First-principles data

IrNbSi (Pnma, no. 62) by r²SCAN+SOC => volume of the conventional unit cell 177.4 Å³, number of atoms in the cell 12
In4CdZn3La4Mg4 (P-43m, no. 215) by r²SCAN+D3(BJ)+SOC => volume of the conventional unit cell (16 atoms) 389.7 Å³
monoclinic Sm2O3 by r2SCAN => volume of the conventional unit cell (30 atoms) 448.5 Å³
SnHfS4 (C2/c, no. 15) by PET-OMAD-S+D3(BJ) (machine-learned potential) => volume of the conventional unit cell (24 atoms) 501.8 Å³
MoTi4 (R-3m, no. 166) by optB86b-vdW => volume of the conventional unit cell (hexagonal axes) 245.3 Å³, number of atoms in the cell 15, volume per atom 16.36 Å³
NaFe5F12 (Cmmm) by PBE+U => volume of the conventional unit cell 463.3 Å³, number of formula units Z 2
Hg2Co (P4/mmm, no. 123) by r2SCAN => volume of the conventional unit cell (Z = 1) 60.36 Å³, volume per atom 20.12 Å³
Zn4TeSeS2 (Cm) by revPBE => volume of the conventional unit cell 392.7 Å³, number of formula units Z 2
HfSm3K3S8 (R-3m, no. 166) by r²SCAN+rVV10 => volume of the conventional unit cell (hexagonal axes, Z = 3) 1233 Å³, volume per atom 27.40 Å³
Tl10Sb9Te20 (I4/m, no. 87) by r²SCAN+rVV10 => volume of the conventional unit cell (156 atoms) 5129 Å³
PdIn2SnBi (P3m1) by HSE06 => volume of the conventional unit cell 131.1 Å³, number of atoms in the cell 5
CuZn3Se4 (P-43m, no. 215) by mBEEF => volume of the conventional unit cell (Z = 1) 180.6 Å³
Co8Ru4W2MoNb (I4mm, no. 107) by PBEsol => volume of the conventional unit cell (Z = 2) 390.5 Å³
ordered CaSe0.5Te0.5 (P-6m2, no. 187) by LDA => volume of the conventional unit cell (4 atoms) 110.4 Å³, volume per atom 27.60 Å³
Zn3Ni12Hf (Im-3m, no. 229) by r2SCAN => volume of the conventional unit cell (Z = 2) 365.4 Å³
Ti3K2Te4 (C2/m, no. 12) by r²SCAN+rVV10 => volume of the conventional unit cell (18 atoms) 558.5 Å³, volume per atom 31.03 Å³
Li2Sn(OH)6·2H2O (P21/c) by r²SCAN+rVV10 => volume of the conventional unit cell 326.8 Å³, number of formula units Z 2
Al3Mo (C2/m, no. 12) by r2SCAN => volume of the conventional unit cell (32 atoms) 479.0 Å³
Ti2Ga3 (P4/m) by r2SCAN => volume of the conventional unit cell (Z = 2) 154.8 Å³
NdTaO4 (P21) by r2SCAN => volume of the conventional unit cell (Z = 4) 320.4 Å³
RuTiCa2O6 (P4/mmm, no. 123) by MACE-MPA-0 (machine-learned potential) => volume of the conventional unit cell 119.5 Å³, number of atoms in the cell 10
ZrSe (P6_3/mmc, no. 194) by r2SCAN => volume of the conventional unit cell (4 atoms) 81.48 Å³, volume per atom 20.37 Å³
Ag2HgSnSe2S2 (C2) by r²SCANh => volume of the conventional unit cell 419.5 Å³, number of atoms in the cell 16, volume per atom 26.22 Å³
Ni2Ag5 (C2/m) by r²SCAN+rVV10 => volume of the conventional unit cell 210.2 Å³, number of formula units Z 2
Rb3Sb2Br9 (P-3m1, no. 164) by optB86b-vdW => volume of the conventional unit cell (14 atoms) 500.2 Å³
Sn3NiLa2 (Pmm2, no. 25) by HSEsol => volume of the conventional unit cell (6 atoms) 156.1 Å³
In2Te2Se (Cc, no. 9) by r²SCAN+rVV10 => volume of the conventional unit cell (Z = 4) 678.8 Å³, volume per atom 33.94 Å³
body-centered cubic W by PBE => volume of the conventional unit cell (2 atoms) 32.22 Å³
Cd4MgCeBa3LiAs7 (R3m, no. 160) by r2SCAN => volume of the conventional unit cell (hexagonal axes) 1384 Å³, number of formula units Z 3
SnMn2FeO6 (R3, no. 146) by PBE (remark: not the ground state) => volume of the conventional unit cell (hexagonal axes, Z = 3) 333.1 Å³
Ti5Ni3 (Im-3m) by PBEsol => volume of the conventional unit cell (Z = 2) 219.0 Å³
N (P6_3/mmc, no. 194) by HSE06+D3 (remark: doubtful: two programs disagree under rev-vdW-DF2) => volume of the conventional unit cell (4 atoms) 86.56 Å³, volume per atom 21.64 Å³